Computed values

With r2SCAN meta-GGA, we obtain for orthorhombic GdYB8 (gadolinium yttrium boride) in Cmmm, No. 65 a free-carrier plasma frequency of 3.00 eV, a √⟨v_F²⟩ of 5.96 ×10⁵ m/s, a λ × ρ_0 of 34.6 ×10⁻¹⁶ Ω m², a smallest principal plasma frequency of 2.52 eV, a maximum plasma frequency of 3.79 eV and a best-axis ρλ of 22.2 ×10⁻¹⁶ Ω m². With r2SCAN meta-GGA, we obtain for Ni8Si2As in Immm a free-carrier plasma frequency of 3.40 eV, a √⟨v_F²⟩ of 3.24 ×10⁵ m/s, a λ × ρ_0 of 15.1 ×10⁻¹⁶ Ω m², a smallest principal plasma frequency of 2.68 eV, a maximum plasma frequency of 3.87 eV and a best-axis ρλ of 11.1 ×10⁻¹⁶ Ω m². With r2SCAN meta-GGA, we obtain for monoclinic intermetallic SrLa8Ir4 in C2/m, No. 12 a free-carrier plasma frequency of 1.86 eV, a √⟨v_F²⟩ of 2.40 ×10⁵ m/s, a λ × ρ_0 of 37.3 ×10⁻¹⁶ Ω m², a smallest principal plasma frequency of 1.54 eV, a maximum plasma frequency of 2.07 eV and a best-axis ρλ of 32.3 ×10⁻¹⁶ Ω m². Calculations on orthorhombic intermetallic Mg2Pd5Sn in Pbam, No. 55 with r2SCAN meta-GGA yield a free-carrier plasma frequency of 3.66 eV, a √⟨v_F²⟩ of 6.53 ×10⁵ m/s, a λ × ρ_0 of 26.1 ×10⁻¹⁶ Ω m², a smallest principal plasma frequency of 3.62 eV, a maximum plasma frequency of 3.68 eV and a best-axis ρλ of 24.4 ×10⁻¹⁶ Ω m². Calculations on Ag2Mn2InS6 in C2/m with r2SCAN meta-GGA yield a free-carrier plasma frequency of 1.77 eV, a √⟨v_F²⟩ of 2.81 ×10⁵ m/s, a λ × ρ_0 of 48.1 ×10⁻¹⁶ Ω m², a smallest principal plasma frequency of 1.30 eV, a maximum plasma frequency of 1.98 eV and a best-axis ρλ of 39.7 ×10⁻¹⁶ Ω m². With r2SCAN meta-GGA, we obtain for orthorhombic intermetallic SrCa6Ni2 in Immm, No. 71 a free-carrier plasma frequency of 2.15 eV, a √⟨v_F²⟩ of 2.80 ×10⁵ m/s, a λ × ρ_0 of 32.0 ×10⁻¹⁶ Ω m², a smallest principal plasma frequency of 2.07 eV, a maximum plasma frequency of 2.28 eV and a best-axis ρλ of 28.9 ×10⁻¹⁶ Ω m². Calculations on La2Ir5Ge4 in Fmmm with r2SCAN meta-GGA yield a free-carrier plasma frequency of 3.63 eV, a √⟨v_F²⟩ of 4.73 ×10⁵ m/s, a λ × ρ_0 of 19.6 ×10⁻¹⁶ Ω m², a smallest principal plasma frequency of 2.38 eV, a maximum plasma frequency of 5.29 eV and a best-axis ρλ of 10.2 ×10⁻¹⁶ Ω m². Calculations on monoclinic La3Pt2Ge4 (lanthanum platinum germanide) in C2/m, No. 12 with r2SCAN meta-GGA yield a free-carrier plasma frequency of 2.88 eV, a √⟨v_F²⟩ of 3.83 ×10⁵ m/s, a λ × ρ_0 of 24.7 ×10⁻¹⁶ Ω m², a smallest principal plasma frequency of 2.17 eV, a maximum plasma frequency of 3.33 eV and a best-axis ρλ of 17.9 ×10⁻¹⁶ Ω m².